compound, symmetry, case, functional, δ(Sb) relative to InSb [mm/s], eQV_zz(Sb) [mm/s], main component Vzz of the EFG tensor at Sb [×10²¹ V/m²], asymmetry parameter of the electric field gradient at Sb
BiSbSe3, "Pnma, #62", Sb-121 Moessbauer spectrometry, r2SCAN+rVV10, -6.42, 5.97, -13.6, 0.13